Calculated properties

CaTh$_2$Sb$_3$ (space group No. 71) by r²SCAN => unit cell volume 390.8 Å³, number of atoms in the cell 12, volume per atom 32.57 Å³
Ba$_3$Pb(SO$_4$)$_4$ (space group No. 6) by r²SCAN => unit-cell volume (24 atoms) 340.6 Å³, volume per atom 14.19 Å³
Mg$_2$SnSiAs$_4$ (space group No. 82) by rev-vdW-DF2 => unit cell volume (16 atoms) 423.2 Å³
NaV2O4 (space group Pmmn) by r²SCAN+U => volume of the unit cell 333.5 Å³, number of formula units Z 4
PtCd2Ag2 (space group Cm) by r²SCAN => unit cell volume 177.3 Å³, number of atoms in the cell 10
ZrTi$_5$Fe$_4$Cu$_2$ (space group No. 139) by r²SCAN => volume of the conventional unit cell 330.0 Å³, number of formula units Z 2
HgTe (space group No. 216) by HSE => unit cell volume 283.4 Å³, number of atoms in the cell 8
SnGe2SiO8 (space group P2) by GGA-PBE => volume of the conventional unit cell (12 atoms) 117.5 Å³, volume per atom 9.791 Å³